Calculated properties

| crystal | symmetry | system | theory | remark | result | experimental value |
|---|---|---|---|---|---|---|
| CdSiAs2 (110) with a Ni3Sn4 (100) overlayer | - | - | r2SCAN+rVV10 | this method failed a lab check: work of separation | work of separation per unit area 1.80 J/m² | - |
| PrSn2 | No. 65 | - | r²SCAN | - | superconducting energy gap in the absence of 4f moments 0.071 meV; London magnetic penetration depth with 4f moments neglected 54 nm; superconducting coherence length without 4f magnetic moments 1500 nm; renormalized Sommerfeld coefficient γ_0(1 + λ_ep) 4.1 mJ/(K² mol of formula units); N(E_F) for both spins 0.40 per eV per atom; Drude plasma frequency 4.4 eV | - |
| Pt4SnSb3 | Pmm2 | - | r²SCAN | - | ρλ figure of merit along the worst transport axis 15.5 ×10⁻¹⁶ Ω m² | - |
| NiAu2F8 | No. 14 | T/K = 600 | r2SCAN+U | - | frequency at which the normalised accumulated lattice thermal conductivity reaches 50% 33 cm⁻¹; frequency at which the normalised accumulated lattice thermal conductivity reaches 90% 129 cm⁻¹ | - |
| Ir3RhCo6 | P3m1 | - | PBEsol+DMFT | - | largest long-lived d-shell local moment in the paramagnetic state 0.904 μ_B; maximum short-time (τ = 0) d-shell moment 1.674 μ_B; quasiparticle mass enhancement 2.067 | - |
| heidornite (Na2Ca3B5O8(SO4)2(OH)2Cl) | - | - | r²SCAN | - | hull distance 0.0 meV/atom; cohesive energy (E_coh) 5.52 eV per atom; theoretical density 2.75 g/cm3 | density = 2.75 g/cm³ (heidornite) |
| La3Ga5NbO14 | No. 5 | - | r²SCAN | - | nearest-neighbour Ga–O distance 1.81 angstrom; nearest-neighbour Nb–O distance 2.00 angstrom; nearest-neighbour La–O distance 2.41 angstrom | - |
| half-Heusler HfPdSn | No. 216 | - | GW (G0W0@r2SCAN) | - | Z factor at the valence band edge 0.77; QP renormalization factor Z_CBM 0.76 | - |
| TaMo8 | I4/mmm | at 4.5 GPa | HSE06 | - | min. optical phonon freq. at Γ (imag. as negative) 134.3 cm⁻¹ | - |
| MgGa2TeSe3 | No. 1 | - | r2SCAN+rVV10 | - | G-modulus 20.0 GPa; E-modulus 51.1 GPa; Poisson ratio (ν) 0.28; theoretical density 4.67 g/cm3; modulus of hydrostatic compression 37.6 GPa; universal anisotropy factor A_U 1.4 | - |
| ordered ZnS0.5Se0.5 | No. 26 | neutral Cu in an interstitial position (Cu_i), 32 atoms per supercell, pure elements as reference | MACE-MPA-0 (machine-learned potential) | - | E_form 1.40 eV | - |
| CoFeS2 | No. 39 | - | r2SCAN+rVV10 | - | ΔH_f -0.46 eV per atom | - |